Calculated properties

RuBiSb in P2_1/c was studied in r2SCAN shifted to the HSE06 gap, where its calculated absorption edge offset above Eg equals 0.46 eV, its threshold energy for direct absorption of 10 per micrometer equals 1.02 eV, its linear absorption coefficient (direct transitions, 589 nm) equals 30 per μm and its theoretical maximum power conversion efficiency of a 0.5 μm thick solar cell from direct absorption equals 5.3 %.
Within HSE06, Cd2Zn4S5Te in P3 (-1.5% biaxial strain in the (0001) plane) is found to have a calculated minimum vertical band gap of 2.656 eV.
Within r2SCAN+rVV10, P-3m1 Sc2C(0001) on Fm-3m TiN(100) is found to have a minimum distance across the interface d_min of 2.24 angstrom and a V_CPD of 1.19 eV.
The random-alloy phase of CaAuZn in Imma was studied in r2SCAN, where its E_form equals -0.61 eV per atom.